Calculated properties

HSE06 predicts that F at the O position in melt-quenched amorphous GeO2 (remark: this method missed its lab check; a learned potential made the glass) has a σ[ε_vert(0→+1) − E_VBM] over sites of 0.52 eV.
HSE06 gives Ta at the Al position in melt-quenched amorphous AlN (remark: this method missed its lab check in oxides; a learned potential made the glass) a σ[ε_vert(+2→+1) − E_VBM] over sites of 0.22 eV, a σ[ε_vert(+1→+2) − E_VBM] over sites of 0.44 eV, a σ[ε_vert(+1→0) − E_VBM] over sites of 0.33 eV and a σ[ε_vert(0→+1) − E_VBM] over sites of 0.52 eV.
HSE06 predicts that a N interstitial defect in melt-quenched amorphous SrTiO3 (remark: this method missed its lab check; a learned potential made the glass) has a σ[ε_vert(-3→-2) − E_VBM] over sites of 0.21 eV.
HSE06 gives Eu at the Si position in melt-quenched amorphous SiO2 (remark: this method missed its lab check; a learned potential made the glass; HSE06 spreads holes too much in silica) a σ[ε_vert(0→-1) − E_VBM] over sites of 0.18 eV, a σ[ε_vert(-1→0) − E_VBM] over sites of 0.12 eV and a σ[ε_vert(-2→-1) − E_VBM] over sites of 0.38 eV.
HSE06 predicts that vanadium at the Hf position in melt-quenched amorphous Al2HfO5 (remark: this method missed its lab check; a learned potential made the glass; often inside a band) has a σ[ε_vert(-1→-2) − E_VBM] over sites of 0.20 eV.
HSE06 gives F at the O position in melt-quenched amorphous Sc2O3 (remark: this method missed its lab check; a learned potential made the glass; only 2 of 6 sites gave a value) a σ[ε_vert(0→+1) − E_VBM] over sites of 0.70 eV.
HSE06 predicts that La at the In position in melt-quenched amorphous InGaZnO4 (remark: this method missed its lab check; a learned potential made the glass; only 3 of 6 sites gave a value) has a σ[ε_vert(+1→0) − E_VBM] over sites of 0.35 eV.
HSE06 gives Al at the Ga position in melt-quenched amorphous Ga2O3 (remark: this method missed its lab check; a learned potential made the glass; only 3 of 6 sites gave a value) a σ[ε_vert(+1→0) − E_VBM] over sites of 0.40 eV.
HSE06 predicts that C on O's site in amorphous Zr2Al2O7 (remark: this method missed its lab check; a learned potential made the glass) has a σ[ε_vert(-2→-1) − E_VBM] over sites of 0.56 eV.
HSE06 gives a Ni interstitial defect in melt-quenched amorphous Si2N2O (remark: this method missed its lab check in oxides; a learned potential made the glass; only 2 of 6 sites gave a value) a σ[ε_vert(+1→0) − E_VBM] over sites of 0.67 eV.
HSE06 predicts that Mn at the Al position in melt-quenched amorphous Al2O3 (remark: this method missed its lab check; a learned potential made the glass; only 3 of 6 sites gave a value) has a σ[ε_vert(+2→+1) − E_VBM] over sites of 0.07 eV.
HSE06 gives H on O's site in amorphous LaAlO3 (remark: this method missed its lab check; a learned potential made the glass; only 3 of 6 sites gave a value) a σ[ε_vert(0→+1) − E_VBM] over sites of 0.34 eV and a σ[ε_vert(-1→0) − E_VBM] over sites of 0.81 eV.
HSE06 predicts that Fe at the Hf position in melt-quenched amorphous HfSiO4 (remark: this method missed its lab check; a learned potential made the glass; only 3 of 6 sites gave a value) has a σ[ε_vert(-1→0) − E_VBM] over sites of 0.05 eV.
HSE06 predicts that an O self-interstitial in melt-quenched amorphous SnO2 (remark: this method missed its lab check; a learned potential made the glass; often inside a band) has a σ[ε_vert(-1→-2) − E_VBM] over sites of 0.13 eV.
HSE06 predicts that Ru on Hf's site in amorphous La2Hf2O7 (remark: this method missed its lab check; a learned potential made the glass) has a σ[ε_vert(+2→+1) − E_VBM] over sites of 0.42 eV, a σ[ε_vert(+1→0) − E_VBM] over sites of 0.20 eV, a σ[ε_vert(0→+1) − E_VBM] over sites of 0.22 eV, a σ[ε_vert(0→-1) − E_VBM] over sites of 0.23 eV, a σ[ε_vert(-1→0) − E_VBM] over sites of 0.37 eV and a σ[ε_vert(-1→-2) − E_VBM] over sites of 0.42 eV.